Task: estimate the r2SCAN+U result for manganese oxide (Mn7O12) in C2/m, monoclinic.
Answer: cell volume per atom 11 A^3/atom